DFT results

## amorphous Hf0.5Y0.5O1.07N0.46 on a 4H-SiC substrate
dielectric-dependent PBE0 results
remark: a learned potential made the glass
calculated energy gap of the insulator: 4.177 eV

## amorphous Al0.9Ta0.1O1.6 on InP
dielectric-dependent PBE0 results
remark: a learned potential made the glass; this method failed its lab check
calculated energy gap of the insulator: 7.156 eV

## amorphous Si0.8Al0.2O0.76N0.76 on a 4H-SiC substrate
dielectric-dependent PBE0 results
remark: a learned potential made the glass
calculated energy gap of the insulator: 6.112 eV

## amorphous Ho0.5Sr0.5O1.07N0.12 on a gallium nitride substrate
dielectric-dependent PBE0 results
remark: a learned potential made the glass; 4f levels left out
calculated energy gap of the insulator: 3.677 eV

## amorphous Al2Ca2O5 on Si
dielectric-dependent PBE0 results
remark: a learned potential made the glass; this method failed its lab check
calculated energy gap of the insulator: 6.349 eV

## amorphous Zr0.7P0.3O1.31N0.56 on a ML tungsten diselenide substrate
dielectric-dependent PBE0 results
remark: a learned potential made the glass; this method failed its lab check
calculated energy gap of the insulator: 4.482 eV

## amorphous HfO1.22N0.52 on a gallium nitride substrate
dielectric-dependent PBE0 results
remark: a learned potential made the glass
calculated energy gap of the insulator: 4.311 eV

## amorphous Al0.8Dy0.2O1.5 on GaN
dielectric-dependent PBE0 results
remark: a learned potential made the glass; 4f levels left out
calculated energy gap of the insulator: 6.82 eV

## amorphous Ba0.6Si0.4O1.02N0.25 on a 4H-SiC substrate
dielectric-dependent PBE0 results
remark: a learned potential made the glass
calculated energy gap of the insulator: 4.36 eV

## amorphous Al0.9Ti0.1O1.13N0.28 on a gallium nitride substrate
dielectric-dependent PBE0 results
remark: a learned potential made the glass
calculated energy gap of the insulator: 5.759 eV